Simulation summary

With r2SCAN, we obtain for orthorhombic Eu2Ge (europium germanide) (No. 62) a sunlight absorbed by an opaque piece of 57 %, a daylight through a 10 nm film of 28 %, a width of hyperbolic range of 0.00 eV and a mean interband ε2 from 800 to 2500 nm of 16.

Calculations on orthorhombic MnNp2N3 (manganese neptunium nitride) (No. 71) with r2SCAN yield a sunlight absorbed by an opaque piece of 59 %, a daylight through a 10 nm film of 43 %, a width of hyperbolic range of 0.00 eV and a mean interband ε2 from 800 to 2500 nm of 17.